DFT results

r²SCAN+rVV10 run on NiVTe5 (space group Cmcm) finished: average volume of nickel atoms by Bader partitioning = 12.4 Å^3, average volume of vanadium atoms by Bader partitioning = 10.9 Å^3, average volume of tellurium atoms by Bader partitioning = 30.8 Å^3
HSE06 run on Zr6RhSb2 (space group P31m), H_i^0, 27-atom cell finished: electronic density of states near the Fermi level (within about 0.4 eV) = 0.522 states/eV per atom
r²SCAN run on VCo2Pt3 (space group Cmmm) finished: first-neighbor distance r(Co–Co) = 2.61 Å, minimum V–Co interatomic distance = 2.64 Å, minimum Co–Pt interatomic distance = 2.65 Å
r²SCAN run on NiPt5 (space group Cmmm) finished: DOS at EF with SOC = 1.34 per eV per atom, binding energy per atom relative to free atoms (SOC included) = 5.10 eV atom⁻¹
r²SCAN+rVV10 run on Rb2Ag2USe4 (space group C2/m) finished: largest local spin moment inside an integration sphere = 2.04 μ_B
r²SCAN run on HoNiSb (space group F-43m) (remark: signs depend on the cell's orientation) finished: Pockels coefficient r41 = 2.18 pm/V
r²SCAN run on Ba2ZrSnO6 (space group Fm-3m) finished: phonon cut-off frequency ν_max = 776 cm-1, DOS-weighted average phonon frequency ωav = 295 cm-1, Debye characteristic temperature from the first moment of the phonon spectrum = 565 K, largest gap in the phonon spectrum = 109 cm-1, zero-point vibrational energy = 54.8 meV per atom, heat capacity per unit mass at constant volume and 298 K = 0.354 J g⁻¹ K⁻¹
PBEsol run on Cd3HgSn4S4 (space group Cm) finished: ΘD (elastic) = 160.3 K
r²SCAN run on Fe2Ni7 (space group P-62m) finished: average volume of iron atoms by Bader partitioning = 10.3 Å^3, average volume of nickel atoms by Bader partitioning = 11.0 Å^3
r²SCAN + SOC run on Co2RuIr2 (space group P-3m1) finished: mL(Co) with spins along the c direction = 0.094 μ_B, m_orb(Co) for M ∥ a = 0.082 μ_B
HSE06 run on Na2Al2PoTe3 (space group Fmm2) (remark: doubtful: it includes the strain energy of another functional's geometry) finished: ΔE_mix vs. I4/mcm NaAlPo2 and I4/mcm NaAlTe2 = 2.081 meV per atom
r²SCAN+U run on Li3Mn2Cl7 (space group Cmc21) finished: splitting between the top valence band and the next same-spin band = 0.02 eV
HSE06 + SOC run on 3R-MoTe2 (space group R3m) finished: intrinsic S at 600 K = -293 uV/K, intrinsic S at 900 K = -194 uV/K
r²SCAN run on YPd2Si2 (space group I4/mmm) finished: average phonon frequency of the Y atoms = 130 cm-1, average phonon frequency of the Pd atoms = 129 cm-1, average phonon frequency of the Si atoms = 299 cm-1
r²SCAN with HSE06 band edges run on AgZn3InS5 (space group P1), Zn_In, site 1a at 0.5 0.74 0.2, in the growth that favours it most (remark: further charges may be stable) finished: formation energy at the VBM for charge state +1 = 0.96 eV, formation energy at the VBM for charge state 0 = 0.95 eV, formation energy at the VBM for charge state -1 = 1.31 eV
r²SCAN+U run on Li2NiW2O8 (space group P-1), at 300 K finished: median free path ℓ of the phonons that carry heat = 30 nm, median group speed of heat-conducting phonon modes = 2.8 km/s, median lifetime of heat-carrying phonons = 9.7 ps